Calculations on a Si dopant on an Al site (Si$_{Al}$) (site 1 of 2) in Ga$_{3}$Al$_{2}$BAs$_{6}$ (space group P3m1) (on 1 of 6 sublattice sites) with PET-OMat-S (machine-learned potential) yield a substitution energy of 1.25 eV. With r2SCAN+rVV10, we obtain for RaLaBr$_{5}$ (space group C2/c) a mean atomic volume of 32.6 Å3/atom. With r2SCAN+rVV10, we obtain for Fm-3m Al(111) on F-43m BeS(100), fit 2 (remark: this method failed a lab check: work of separation) a work of separation W$_{sep}$ of 0.803 J/m2. With r2SCAN+U+rVV10, we obtain for CoPdBr$_{4}$ (space group C2/c) a mean Bader charge on cobalt atoms of 1.12 e, a mean Bader charge on palladium atoms of 0.48 e and a mean Bader charge on bromine atoms of -0.40 e. With HSE06 with spin–orbit coupling, we obtain for Cu$_{2}$HgSnSe$_{2}$S$_{2}$ (space group Fmm2) a Seebeck coefficient S (undoped, DOS scattering, 300 K) of -908 μV K⁻¹, a Seebeck coefficient S (undoped, DOS scattering, 600 K) of -438 μV K⁻¹ and a Seebeck coefficient S (undoped, DOS scattering, 900 K) of -281 μV K⁻¹. With r²SCAN, we obtain for Ba$_{2}$MgPt$_{2}$Sn$_{3}$ (space group Cm) a mean Bader atomic volume of barium of 28.8 Å³, a mean Bader atomic volume of magnesium of 9.9 Å³, a mean Bader atomic volume of platinum of 31.3 Å³ and a mean Bader atomic volume of tin of 29.0 Å³. Calculations on Mn$_{4}$GaC$_{2}$As (space group P$\bar{6}$m2) with PET-OMat-S (machine-learned potential) yield a mean atomic volume of 11.4 Å3/atom. Calculations on a N dopant on a Se site (N$_{Se}$) in Ag$_{2}$Ga$_{2}$Se$_{3}$S (space group C2) (Wyckoff site 4c, atomic coordinates 0.24, 0.24, 0.27) with DD-RSH-CAM yield a transition level ε(0/-) measured from the VBM of 0.46 eV and a transition level ε(0/-) measured down from the CBM of 1.65 eV. With r2SCAN+rVV10, we obtain for C$_{2}$H$_{4}$N$_{4}$O$_{3}$S (space group P2$_{1}$/c) an electron effective mass along a direction 18° from the reciprocal axis c* of 1.3 m0, an electron effective mass m$_{e}$* along the b direction of 1.5 m0 and a m$_{e}$* (18° from [100]) of 2.4 m0. With HSE06, we obtain for Ru$_{4}$RhNi (space group P3m1) a formation energy from the elements of 0.12 eV atom⁻¹. Calculations on La3Ni7Ge4 (space group C2/m) with r²SCAN yield an ε″ (interband, 3 eV) of 12 and an ε″ (interband, 5 eV) of 9.0. With HSE06, we obtain for ilmenite-type manganese metastannate (space group R$\bar{3}$) a magnitude of the largest Mn magnetic moment within atomic spheres of 4.22 μB. With r²SCAN, we obtain for RbAg3Cd(CN)6 (space group P312) (remark: without LO-TO splitting) a maximum zone-center phonon frequency (no LO-TO splitting) of 2225 cm-1. Calculations on W$_{2}$Pd$_{3}$Pt$_{4}$ (space group C2/m) with r²SCAN yield an ε″ (interband, 3 eV) of 33 and an ε″ (interband, 5 eV) of 7.8. With GGA-PBEsol, we obtain for La$_{2}$RhNiB$_{2}$N$_{2}$ (space group P$\bar{4}$m2) a density of states within about 0.2 eV of the Fermi energy of 0.288 states/eV per atom, a Voigt–Reuss–Hill shear modulus of 77.30 GPa, a Young's modulus (Voigt–Reuss–Hill average) of 202.2 GPa, an elastic tensor component C$_{11}$ of 252.6 GPa, an elastic tensor component C$_{12}$ of 138.5 GPa and an elastic tensor component C$_{13}$ of 128.4 GPa. With r2SCAN+rVV10, we obtain for P4/nmm Ta2Se(001) on Fm-3m TaN(100), fit 2 a work of separation W$_{sep}$ of 0.848 J/m2, a closest atomic contact across the interface of 2.86 Å and a contact potential difference Φ(film) − Φ(substrate) of 0.535 eV. Calculations on BaV$_{13}$O$_{18}$ (space group P$\bar{1}$) with r2SCAN+U with the gap of HSE06, with independent particles yield an imaginary refractive index k of the film at 193 nm of 0.41 and a film refractive index at 193 nm of 2.31. Calculations on a film of monoclinic MoTe$_{2}$(001) on orthorhombic Cu$_{3}$AsS$_{4}$(010) with r2SCAN+rVV10 (remark: this method failed a lab check: work of separation) yield a work of separation W$_{sep}$ of 0.473 J/m2. Calculations on MgAu$_{4}$Zn$_{3}$ (space group Im$\bar{3}$m) with r²SCAN yield a magnetic moment per atom of 0.00 μ_B/atom. As measured, SrAl4O7 (C2/c) has an optical gap of 5.11 eV (powder, doped with 15% Dy3+, combustion synthesis, UV absorption). With SCAN+rVV10, we obtain for strontium dialuminate (space group C2/c) (+1% equibiaxial strain in (001)) a computed VBM–CBM gap of 4.26 eV. Calculations on the a-Ta$_{0.6}$Sc$_{0.4}$O$_{2.1}$/ML MoS$_{2}$ heterojunction with dielectric-dependent PBE0 (remark: a learned potential made the glass; this method failed its lab check) yield a computed insulator band gap of 5.886 eV. Calculations on ScAg$_{3}$Au (space group Cm) with r²SCAN yield a mean Bader charge on scandium atoms of 1.63 e, a mean Bader charge on silver atoms of -0.27 e and a mean Bader charge on gold atoms of -0.84 e. Calculations on dineptunium pentoxide (space group C2/c) with r²SCAN yield an elastic stiffness C44 of 56.8 GPa, an elastic stiffness C55 of 90.8 GPa, an elastic stiffness C66 of 27.2 GPa, an elastic stiffness C15 of 75.7 GPa, an elastic stiffness C25 of -45.0 GPa and an elastic stiffness C35 of -37.6 GPa. Calculations on CaNi$_{2}$Sb$_{2}$ (space group I4/mmm) with r²SCAN yield an ε″ (interband, 0.5 eV) of 29, an ε″ (interband, 0.75 eV) of 16, an ε″ (interband, 1 eV) of 10, an ε″ (interband, 1.25 eV) of 13, an ε″ (interband, 1.5 eV) of 14 and an ε″ (interband, 2 eV) of 14. With r²SCAN, we obtain for Ba2Au6InGa (space group C2/m) a size of the In NMR quadrupolar coupling C$_{Q}$ of 198 MHz, a highest In NQR frequency of 32.1 MHz, an EFG V$_{zz}$ (Ga) of 6.11 ×10²¹ V/m², an electric field gradient asymmetry η at the gallium nucleus of 0.46, a size of the Ga NMR quadrupolar coupling C$_{Q}$ of 25.3 MHz and a highest Ga NQR frequency of 13.1 MHz. Calculations on electrons in Ba3SiS5 (space group I4/mcm) with HSE06 with spin–orbit coupling yield a (PF/τ)_max (300 K, abs(S) ≥ 100 μV/K) of 5.9 ×10¹⁰ W/(m K² s). With r2SCAN+U, we obtain for BaFePuO$_{6}$ (space group P$\bar{3}$1c) a mean Bader atomic volume of barium of 26.1 Å³, a mean Bader atomic volume of iron of 7.8 Å³, a mean Bader atomic volume of plutonium of 13.1 Å³ and a mean Bader atomic volume of oxygen of 16.1 Å³. Calculations on MnGa$_{4}$ (space group Im$\bar{3}$m) with r²SCAN yield a formation energy from the elements of -0.14 eV atom⁻¹. Calculations on CaSn$_{4}$Te$_{5}$ (space group I4/mmm) with HSE06 with spin–orbit coupling yield a Seebeck coefficient S (undoped, DOS scattering, 300 K) of 301 μV K⁻¹, a Seebeck coefficient S (undoped, DOS scattering, 600 K) of 187 μV K⁻¹ and a Seebeck coefficient S (undoped, DOS scattering, 900 K) of 135 μV K⁻¹. With GW (G0W0@r2SCAN), we obtain for Zr$_{3}$O$_{3}$N$_{2}$ (space group Cm) a computed VBM–CBM gap of 4.16 eV. With HSE06, we obtain for TiRhCoCd (space group I$\bar{4}$m2) (lattice parameters set to TiRhCoIn values) a density of states within about 0.4 eV of the Fermi energy of 0.203 states/eV per atom. With r²SCAN, we obtain for KCu2VS4 (space group Ama2) an average vibrational frequency of the potassium atoms of 72 cm-1, an average vibrational frequency of the copper atoms of 144 cm-1, an average vibrational frequency of the vanadium atoms of 320 cm-1 and an average vibrational frequency of the sulfur atoms of 258 cm-1.